Crystal & Space group & Functional & in-plane (ab) hole effective mass [m_0] & Hole effective mass along the c axis [m_0] \\
\hline
RbPbScBr6 & P-31c & r²SCAN+rVV10 & 7.9 & 12 \\
Ag1 C2 O6 Tl1 & R-3 & DFT-r2SCAN & 6.6 & 5.7 \\